{"formula": "Mo3ReSe8", "sg": "Imm2", "xc": "DFT (r2SCAN)", "near-Fermi-level density of states (DOS, window half-width ≈ 0.4 eV) [states/eV per atom]": 0.229}